Calculated properties

| crystal | symmetry | theory | result |
|---|---|---|---|
| grattarolaite (Fe3O3(PO4)) | R3m | r2SCAN | phonon mean free path at 50% cumulative lattice thermal conductivity at room temperature (BTE, r2SCAN) 20.1 nm; four-phonon contribution to the total scattering rate of heat-carrying phonons at room temperature (BTE, r2SCAN) 29.0 % |
| Bi4Te3Se3 | R3m | r2SCAN+rVV10 | phonon mean free path at 50% cumulative lattice thermal conductivity at room temperature (BTE, r2SCAN) 38.5 nm; isotopically pure average lattice thermal conductivity at room temperature (r2SCAN, BTE) 1.59 W/mK; four-phonon contribution to the total scattering rate of heat-carrying phonons at room temperature (BTE, r2SCAN) 7.0 % |
| spinel Co3Se4 | - | r2SCAN | phonon mean free path at 50% cumulative lattice thermal conductivity at room temperature (BTE, r2SCAN) 95.4 nm; four-phonon contribution to the total scattering rate of heat-carrying phonons at room temperature (BTE, r2SCAN) 4.4 % |
| orthorhombic Mg2TiO2(BO3) | Pbam | r2SCAN | phonon mean free path at 50% cumulative lattice thermal conductivity at room temperature (BTE, r2SCAN) 21.4 nm; four-phonon contribution to the total scattering rate of heat-carrying phonons at room temperature (BTE, r2SCAN) 9.5 % |
| Tl2Te3O7 | P-1 | r2SCAN+rVV10 | phonon mean free path at 50% cumulative lattice thermal conductivity at room temperature (BTE, r2SCAN) 3.2 nm; four-phonon contribution to the total scattering rate of heat-carrying phonons at room temperature (BTE, r2SCAN) 16.9 % |
| rhombohedral ordered In0.5Ga0.5O | R-3m | r2SCAN | phonon mean free path at 50% cumulative lattice thermal conductivity at room temperature (BTE, r2SCAN) 40.3 nm; four-phonon contribution to the total scattering rate of heat-carrying phonons at room temperature (BTE, r2SCAN) 7.1 % |